Calculated properties

| crystal | space group | system | measured | functional | remark | calculated band gap [eV] |
|---|---|---|---|---|---|---|
| trigonal SiC | P3m1, #156 | -0.75% equibiaxial strain in (0001) | unstrained SiC (phase not stated): band gap 2.99 eV (indirect) | PBE+D3(BJ) | - | 0.7 |
| cubic SmTh | Fd-3m, #227 | - | - | DFT (r2SCAN) | 4f levels left out | 0.0 |
| Cs2ZrSeCl4 | P4/mmm | - | - | hybrid DFT (HSE06) | - | 3.0 |
| hexagonal EuTe | P6_3/mmc, #194 | - | EuTe (Fm-3m): band gap 2.06 eV (1.7 K, 4f-5d, optical spectroscopy) | r2SCAN+rVV10 | - | 0.0 |
| monoclinic CdV2O6 | Pm, #6 | - | - | hybrid DFT (HSE06) | - | 3.8 |
| Zn2SSe | P3m1 | - | - | DFT (PBE) | - | 1.4 |
| Li2PbZnO4 | I-4 | - | - | r2SCAN+rVV10 | - | 1.3 |
| rhombohedral LiGeN | R-3m, #166 | - | - | hybrid DFT (HSE06) | - | 1.9 |